First-principles data

HSE06 hybrid DFT predicts that Be on Al's site in AlICl6 [P21] (remark: further charges may be stable) has a transition level above valence band (0/-1) of 1.14 eV and a transition level below conduction band (0/-1) of 2.28 eV.
r2SCAN+rVV10 and r2SCAN gives Sn2Se3S [P-1] a strongest infrared line of 156 cm-1, a strongest infrared line's intensity of 509 km/mol, a total infrared intensity of 1755 km/mol and a highest polar longitudinal frequency of 304 cm-1.
r2SCAN meta-GGA predicts that K2HBr [Pnma] has a r2SCAN gap without the coupling of 4.13 eV.
r2SCAN meta-GGA predicts that VCuO3 [Cm] has a shear modulus of 12.3 GPa, a Young's modulus of 30.2 GPa, a Poisson ratio of 0.23, a density of 3.70 g/cm³, a hydrostatic bulk modulus of 10.8 GPa and a universal anisotropy index of 10.